Au1 Li3 O3 [P4₂/mnm] by r2SCAN => αe 3.28, electron polaron binding energy 181 meV, effective mass of the electron polaron 3.3 mₑ, Fröhlich coupling constant α for holes 3.81, hole-polaron binding energy Eb 212 meV, mean longitudinal optical phonon energy 52 meV
Cr1 Cu1 O6 Te1 [P4₂nm] by r2SCAN+U => per-atom electron population of the occupied Te(5p) states 1.2, centroid of the occupied Te 5p PDOS (EF = 0) -6.54 eV, per-atom electron population of the occupied O(2p) states 5.0, centroid of the occupied O 2p PDOS (EF = 0) -3.68 eV
P6/mmm LaCu₂(0001)/Pm3̄m LuPd(111) by r2SCAN+rVV10 => W_sep 2.68 J/m², shortest film–substrate distance 2.51 Å, work function of LaCu₂ minus that of LuPd 0.371 eV
Ta2 Te3 [C2/m], at 600 K by r2SCAN+rVV10 => median heat-carrier MFP 32 nm, median vg of heat-carrying phonons 2.0 km/s, median lifetime of heat-carrying phonons 15 ps
(0 0 1)-oriented Ba1 Ca2 O9 Si3 surface [P1̄] by r2SCAN => surface energy σ 0.42 J/m²
Ga1 N2 S1 Ti4 [P6̄m2] by TM => mean atomic volume 12.5 Å3/atom
Au1 Fe2 Rh1 [P4/mmm] by r2SCAN => Fe 3d PDOS at EF (states/eV/Fe atom) 0.77, Rh 4d PDOS at EF (states/eV/Rh atom) 0.34, Au 5d PDOS at EF (states/eV/Au atom) 0.098
K4BeP2 [R-3m], C on P's site, in the growth that favours it most by r2SCAN+rVV10 with HSE06 band edges => formation energy with the Fermi level at midgap 3.15 eV
Zr3MoRu2Si3 [Amm2] by PBEsol => mean atomic volume 15.8 Å3/atom
Ga1 Ir2 [P2/m] by r2SCAN (remark: metallic, and in good metals electrons carry most of the heat) => K/μ 2.28, longitudinal speed of sound 5.02 km/s, shear sound velocity 2.64 km/s, average acoustic velocity 2.95 km/s, Debye temperature θD 364 K, minimum lattice thermal conductivity 0.98 W/m·K
Ti2Rh5ZnB2 [P4/mbm] by r2SCAN => formation energy per atom -0.75 eV/atom
I4/mmm molybdenum disilicide (101)/F4̄3m gallium antimonide (110) by r2SCAN+rVV10 => shortest film–substrate distance 2.42 Å, interface dipole Δ 1.14 eV
Ag2 O6 Si1 Te1 [R3] by r2SCAN (remark: without LO-TO splitting) => highest Γ-point phonon frequency 729 1/cm
Mn2Ga2Si [P-3m1], (0001) surface, 10.0 Å film by r2SCAN => calculated band gap Eg 0.00 eV
As1 Ca1 Cd1 Sb1 Sr1 [Cmc2₁], -1% uniaxial strain along [100] by HSE06 => maximum first-shell Sb–neighbour separation r_max 3.391 Å, mean ε_trans 0.327 %
wurtzite AlN [P63mc], Ca on Al's site next to Li on Al's site by HSE06 => association energy for Ca(Al)⁰ + Li(Al)⁰ ⇌ (Ca(Al)–Li(Al))⁰ (positive means attraction) 1.17 eV, association energy for Ca(Al)⁻ + Li(Al)⁻ ⇌ (Ca(Al)–Li(Al))²⁻ (positive means attraction) -0.02 eV, association energy for Ca(Al)⁻ + Li(Al)²⁻ ⇌ (Ca(Al)–Li(Al))³⁻ (positive means attraction) -0.86 eV
Ca3Al2N4 [C2/c], N vacancy, site 8f at 0.16 0.07 0.58 by DD-RSH-CAM (remark: further charges may be stable) => trap level Et − Ev (2+/3+) 0.84 eV, trap depth Ec − Et (2+/3+) 3.65 eV, trap level Et − Ev (+/2+) 1.48 eV, trap depth Ec − Et (+/2+) 3.01 eV
Ta3Mo2 [R-3m] by r2SCAN => NN Ta–Mo separation 2.74 Å
C2H14Mn2N2O10P2 [P1] by r2SCAN+U+rVV10 => Curie point temperature 13 K, magnetic transition temperature from mean-field theory (MFT) 36 K, Curie-Weiss temperature θCW -46 K, spin-wave bandwidth 4.7 meV
Cl1 Cs1 Mo2 O8 Th1 [P2₁/c] by r2SCAN => per-atom electron population of the occupied Cs(5p) states 6.0, band center ε_5p − E_VBM of occupied Cs states -5.63 eV, per-atom electron population of the occupied Th(6d) states 1.3, band center ε_6d − E_VBM of occupied Th states -3.00 eV, per-atom electron population of the occupied Th(5f) states 0.6, band center ε_5f − E_VBM of occupied Th states -1.86 eV
PbO on GeH by HSE06 with r2SCAN's spin-orbit shift => calculated bandgap of GeH 1.95 eV, calculated bandgap of PbO 3.56 eV
Ce1 Co1 O4 [I4₁/a] by r2SCAN+U => calculated minimum direct band gap 1.09 eV
β2-Na₂UF₆ by HISS => calculated band gap Eg 5.24 eV
As1 Au3 Cs4 [Pmm2] by r2SCAN => CIELAB lightness L* 61, a* coordinate in CIELAB color space 4, color parameter b* -6, C*ab 7